Sc₂AgGa₃ (space group P3m1), in the unit cell of Sc₂CuGa₃ / r²SCAN+rVV10 / density of states within about 0.2 eV of the Fermi energy: 0.252 states/eV per atom
Sr3AsP2 (space group P-62m), temperature: 600, bands: hse06, carriers: holes, doping: 19 / strained cells' stresses (r²SCAN) / longitudinal modulus used as AMSET input: 82 GPa